First-principles data

formula; space group; theory; remark; result
Mg₂Be₈Se₇S₃; No. 115; r2SCAN+rVV10; -; total spin moment 0.00 μB per formula unit
zircon ScVO₄; -; r2SCAN+U; -; M_tot per f.u. 0.00 μ_B
Y₂Al₃; No. 71; DFT (r2SCAN); -; net moment 0.94 μB/formula unit
ZrTiSb; No. 139; DFT (r2SCAN); -; total spin moment 0.00 μB/formula unit
Sc₂Hf₅O₁₃; No. 8; DFT-PBE; -; net magnetisation 0.00 μB per formula unit
BaAg₂SiS₄; No. 121; hybrid DFT (HSE06); -; total magnetic moment 0.00 μB/formula unit
La3MnON4; I4/mcm; DFT-PBE; -; net magnetic moment 0.00 μB/formula unit
LiMn₂Ge₃O₉; No. 2; PBE+U; another spin order may be lower; net magnetisation 9.0 μB per formula unit
TiIrCoPt; No. 216; r2SCAN+rVV10; another spin order may be lower; net moment per formula unit 1.77 μB
Ge₄Te₅; No. 164; r2SCAN+D4; -; net magnetic moment 0.00 μB/formula unit
NaLiPuCl5; C2/c; r2SCAN+U; -; net magnetic moment 5.00 μB/formula unit
CdMoN2; P63mc; r2SCANh; -; total spin moment per formula unit 0.00 μB
kyawthuite (BiSbO4); C2/c; hybrid DFT (HSE06); -; magnetic moment 0.00 μB/formula unit
HfZrVTe₂; No. 107; r2SCAN+D4; -; magnetic moment 0.00 μB per formula unit
Be₂MnI₆; No. 12; r2SCAN+U+rVV10; -; total spin moment 0.00 μB/formula unit
Sc₃C₄; No. 83; DFT (r2SCAN); -; total spin moment 0.00 μB/formula unit
Ni₈Ga; No. 139; DFT-PBEsol; -; magnetic moment per formula unit 3.03 μB
NbSiSe; No. 129; DFT (r2SCAN); -; net magnetic moment 0.00 μB/formula unit
CuFeTa₂O₇; No. 5; DFT-PBEsol; another spin order may be lower; magnetic moment per formula unit 4.57 μB
Pt2Co3Ge2Si3; P3m1; DFT-PBEsol; another spin order may be lower; magnetic moment per formula unit 1.67 μB
CrAu₃; No. 221; hybrid DFT (HSE06); -; magnetic moment 4.70 μB per formula unit
RbSiF₅; No. 7; PBE0; -; net moment per formula unit 0.00 μB
KLi₂(OH)₃; No. 40; r2SCAN+rVV10; -; M_tot per f.u. 0.00 μ_B
TiTe₅; No. 63; vdW-DF-cx; -; magnetic moment 0.00 μB/formula unit